compound	symmetry	system	theory	remark	result	measured
Fe<sub>4</sub>BeB	I422	-	DFT-r2SCAN	-	ρ 6.96 g/cm³; ΔE vs. competing phases 6 meV/atom; cohesive energy 4.95 eV atom⁻¹; total density of states (TDOS) at E<sub>F</sub> 0.45 per eV per atom	-
Ba<sub>2</sub>TiSnO<sub>6</sub>	P4/mmm	-	MACE-MPA-0 (machine-learned potential)	-	formation energy -2.8 eV atom⁻¹	-
LuIrH<sub>3</sub>	Pm-3m	-	DFT-r2SCAN	-	V/N 10 Å^3/atom	-
PrIrCuGe<sub>2</sub>	P4/nmm	-	DFT-PBE	-	modulus of rigidity 42 GPa; Young's modulus 112 GPa	-
Al<sub>3</sub>PAs<sub>2</sub>	I-4m2	-	PET-OMAD-S (machine-learned potential)	-	bulk modulus B<sub>0</sub> 72 GPa	-
PaOsSi<sub>3</sub>	I4mm	H interstitial defect	DFT-r2SCAN	-	H binding energy (one added atom) -0.62 eV; lattice volume expansion due to a single hydrogen interstitial 2.7 Å^3; Δμ<sub>tot</sub> of the cell upon incorporation of a single H atom 0.10 μB	-
cubic Cs<sub>2</sub>AgBiCl<sub>6</sub>	-	-	DFT-r2SCAN	-	high-frequency dielectric constant 3.88	-
Hf<sub>6</sub>Zr<sub>2</sub>C	Fm-3m	-	DFT-r2SCAN	-	V/N 21 Å^3/atom	-
NaNiAsO<sub>4</sub>	R-3	-	r2SCAN+U	-	ρ 3.91 g/cm³	-
Na<sub>2</sub>TiTeO<sub>6</sub>	R3	-	DFT-r2SCAN	-	bulk modulus B<sub>0</sub> 88 GPa	-
rhombohedral ZnIn2S4	R3m	-	DFT-r2SCAN	-	ion-clamped dielectric constant (r²SCAN) 6.82	ZnIn2S4 (layered): electronic permittivity = 6 (in the basal plane, 300 K, infrared)
2H-SnS2	P-3m1	-	DFT (LDA)	-	softest optical mode frequency at q = 0 (negative if unstable) 206.9 1/cm	-
KAcS<sub>2</sub>	R-3m	-	DFT-HSE06	-	computed direct band gap 3.96 eV; computed band gap with SOC 3.73 eV; ρ 4.39 g/cm³; ΔE vs. competing phases -103 meV/atom	-
CsPdGaSe<sub>3</sub>	Cmcm	-	r2SCAN+rVV10	-	ρ 4.63 g/cm³; cohesive energy 3.51 eV atom⁻¹	-
Cm<sub>2</sub>Ti<sub>2</sub>O<sub>7</sub>	Fd-3m	-	DFT-r2SCAN	-	formation energy -3.5 eV atom⁻¹	-
RuCu	P-6m2	-	PBEsol+SOC	-	formation energy 0.3 eV atom⁻¹	-
CuUN<sub>2</sub>	R-3m	-	DFT-r2SCAN	-	ρ 8.87 g/cm³; ΔE vs. competing phases 135 meV/atom; cohesive energy 5.77 eV atom⁻¹	-
Li<sub>2</sub>Ca<sub>4</sub>O<sub>5</sub>	P-3m1	-	DFT-r2SCAN	-	hole self-trapping energy 0.39 eV; depth of the in-gap state of the self-trapped hole 1.43 eV	-
fcc Pt	-	-	MS2	-	N(E) within ~0.2 eV of E<sub>F</sub> 1.826 states/eV per atom; average electron speed at the Fermi level 4.170 10⁵ m/s	-
Ba3SnN	P63/mmc	-	DFT-r2SCAN	-	magnetization M 0.2 μB per atom	-
Ni<sub>3</sub>Ti<sub>2</sub>S<sub>2</sub>	R-3m	in the unit cell of Ni<sub>3</sub>Sn<sub>2</sub>S<sub>2</sub>	DFT-PBE	-	magnetization M 0.3 μB per atom	-
LiGe<sub>2</sub>N<sub>3</sub>	Cmc2<sub>1</sub>	-	DFT-r2SCAN	-	ρ 4.86 g/cm³; ΔE vs. competing phases -133 meV/atom; cohesive energy 4.40 eV atom⁻¹	-
Rb<sub>3</sub>Cl<sub>2</sub>	R-3m	wavelength: 532, thickness: 10	r2SCAN, from the optical spectrum	-	intraband plasma energy ħω_p 1.93 eV	-
WMoGe	P3m1	-	DFT-r2SCAN	without LO-TO splitting	highest phonon wavenumber at q = 0 (without LO–TO splitting) 236 1/cm	-